Calculated properties

Compound & Symmetry & Theory & Result \\
\hline
KBiO2 & C2/c & r²SCAN & cell volume 305.9 Å³; number of atoms in the cell 16 \\
CaAl2S4 & Fd-3m & vdW-DF-cx & unit cell volume (Z = 8) 1185 Å³ \\
Ba2LuO3F & P4/nmm & HSE & unit cell volume 252.6 Å³; number of formula units Z 2 \\
Sb2AsSe2 & C2/m & rev-vdW-DF2 & volume of the unit cell 524.9 Å³; number of formula units Z 4; volume per atom 26.25 Å³ \\